Calculated properties

[r²SCAN] Sc4CCl6 (Pbam): mean Bader charge (Sc) = 1.74 e, mean Bader charge (C) = -2.38 e, mean Bader charge (Cl) = -0.76 e
[r²SCAN] tetragonal Mg2Pd5GeSi2 (P4/mbm, no. 127): mean Bader charge (Mg) = 1.64 e, mean Bader charge (Pd) = -0.86 e, mean Bader charge (Ge) = 0.14 e, mean Bader charge (Si) = 0.44 e
[r²SCAN] tetragonal Ac2CuAlO6 (P4/mmm, no. 123): mean Bader charge (Cu) = 1.42 e, mean Bader charge (Al) = 2.59 e, mean Bader charge (Ac) = 2.28 e, mean Bader charge (O) = -1.43 e
[r²SCAN] tetragonal LiCuGa2S4 (I-4, no. 82): mean Bader charge (Li) = 0.88 e, mean Bader charge (Cu) = 0.54 e, mean Bader charge (Ga) = 1.32 e, mean Bader charge (S) = -1.01 e
[r²SCAN+U] monoclinic LiCoF4 (P21/c, no. 14): mean Bader charge (Li) = 0.92 e, mean Bader charge (Co) = 2.01 e, mean Bader charge (F) = -0.73 e
[r²SCAN+rVV10] orthorhombic Y2InSe (Cmcm, no. 63): mean Bader charge (Y) = 1.61 e, mean Bader charge (In) = -1.59 e, mean Bader charge (Se) = -1.62 e
[r²SCAN+rVV10] V2O3(SeO3)2 (P21/c): mean Bader charge (V) = 2.31 e, mean Bader charge (Se) = 2.19 e, mean Bader charge (O) = -1.00 e
[r²SCAN] tetragonal YPdZnGe2 (I-4m2, no. 119): mean Bader charge (Y) = 1.70 e, mean Bader charge (Pd) = -0.71 e, mean Bader charge (Zn) = 0.27 e, mean Bader charge (Ge) = -0.63 e
[r²SCAN+rVV10] trigonal InSeI (P3m1, no. 156): mean Bader charge (In) = 1.21 e, mean Bader charge (Se) = -0.75 e, mean Bader charge (I) = -0.46 e
[r²SCAN+rVV10] triclinic C13H14Br2 (P-1, no. 2): mean Bader charge (C) = -0.05 e, mean Bader charge (H) = 0.05 e, mean Bader charge (Br) = -0.08 e
[r²SCAN] La3ZrAl8 (R3m): mean Bader charge (La) = 1.06 e, mean Bader charge (Zr) = 1.06 e, mean Bader charge (Al) = -0.53 e
[r²SCAN+rVV10] monoclinic C12H12Br2CuN2 (C2/c, no. 15): mean Bader charge (N) = -1.30 e, mean Bader charge (H) = 0.07 e, mean Bader charge (Cu) = 0.97 e, mean Bader charge (C) = 0.16 e, mean Bader charge (Br) = -0.58 e
[r²SCAN] tetragonal MnFeN2 (I-42d, no. 122): mean Bader charge (Mn) = 1.48 e, mean Bader charge (Fe) = 1.36 e, mean Bader charge (N) = -1.42 e
[r²SCAN] monoclinic Ba2EuAlO5 (P21, no. 4): mean Bader charge (Ba) = 1.56 e, mean Bader charge (Eu) = 2.02 e, mean Bader charge (Al) = 2.54 e, mean Bader charge (O) = -1.53 e
[r²SCAN+U] triclinic Cs2CaPu3O12 (P-1, no. 2): mean Bader charge (Cs) = 0.93 e, mean Bader charge (Ca) = 1.65 e, mean Bader charge (Pu) = 2.77 e, mean Bader charge (O) = -0.99 e
[r²SCAN] monoclinic AgUVO6 (P21/c, no. 14): mean Bader charge (Ag) = 0.80 e, mean Bader charge (U) = 3.05 e, mean Bader charge (V) = 2.28 e, mean Bader charge (O) = -1.02 e
[r²SCAN] orthorhombic CrAu6Al2 (Fmmm, no. 69): mean Bader charge (Cr) = 1.03 e, mean Bader charge (Au) = -0.82 e, mean Bader charge (Al) = 1.94 e
[r²SCAN+rVV10] monoclinic C2H5K2NO5S2 (P21/c, no. 14): mean Bader charge (K) = 0.88 e, mean Bader charge (C) = 1.02 e, mean Bader charge (O) = -1.37 e, mean Bader charge (N) = -1.15 e, mean Bader charge (H) = 0.33 e, mean Bader charge (S) = 1.27 e
[r²SCAN+rVV10] Zr2AsSe2 (R-3m): mean Bader charge (Zr) = 1.84 e, mean Bader charge (As) = -1.69 e, mean Bader charge (Se) = -1.00 e
[r²SCAN+rVV10] NaAg2BiI6 (R3): mean Bader charge (Na) = 0.86 e, mean Bader charge (Ag) = 0.40 e, mean Bader charge (Bi) = 1.21 e, mean Bader charge (I) = -0.48 e
[r²SCAN] orthorhombic Gd2Ni3Si5 (Ibam, no. 72): mean Bader charge (Gd) = 1.53 e, mean Bader charge (Ni) = -0.77 e, mean Bader charge (Si) = -0.15 e
[r²SCAN+rVV10] monoclinic KSr2AcS4 (P2/m, no. 10): mean Bader charge (K) = 0.78 e, mean Bader charge (Sr) = 1.53 e, mean Bader charge (Ac) = 2.06 e, mean Bader charge (S) = -1.47 e
[r²SCAN+rVV10] triclinic C20H12Cl4N2O2 (P-1, no. 2): mean Bader charge (C) = 0.19 e, mean Bader charge (H) = 0.17 e, mean Bader charge (O) = -1.21 e, mean Bader charge (N) = -1.31 e, mean Bader charge (Cl) = -0.21 e
[r²SCAN] Cr2C (Pnnm): mean Bader charge (Cr) = 0.87 e, mean Bader charge (C) = -1.75 e